Simulation summary

Within r²SCAN+D3(BJ)+SOC, TiNb2CN2 (I4/mmm, #139) is found to have a DOS within ~0.2 eV of E_F of 0.335 states/eV per atom.
Within PET-MAD, quasi-harmonic to first order (on a structure that the potential relaxed and DFT didn't), Th2IrGe2 (C2/m) is found to have a mean linear thermal expansivity at 300 K calculated with a machine-learned force field (MLFF) of 9.1 ppm/°C, a linear thermal expansivity α averaged over 300–1000 K with a machine-learned force field of 9.3 ppm/°C and an average Grüneisen parameter at 300 K from a machine-learning potential of 1.63.
Within r²SCAN, the (010) surface of hafnium tungsten oxide HfWO4 (Cmmm, #65) (6.9 Å thick film) is found to have a DOS within ~0.2 eV of E_F of 0.398 states/eV per atom.
Within GGA-PBEsol, Ti2Ag intermetallic (I4/mmm, #139) is found to have a ρ_ab (phonon-limited, 300 K) of 29.89 μΩ-cm, a c-axis electron-phonon resistivity at 300 K of 20.85 μΩ-cm, a λ_ep of 0.420 and a mean free path of electrons at 300 K of 5.952 nm.
Within bond-order (force field), ordered CdTe0.5Se0.5 (P-4m2, #115) is found to have an average volume per atom of 30.6 Å^3/atom.
antifluorite lithium selenide was studied in GW (G₀W₀@PBE), where its calculated E_g equals 4.57 eV.
Within HSE, zirconyl sulfate (C2/c, #15) is found to have a calculated E_g of 5.17 eV.
Within r²SCANh, NaAsTe2 (Cc, #9) is found to have a net spin moment of 0.00 Bohr magnetons per atom.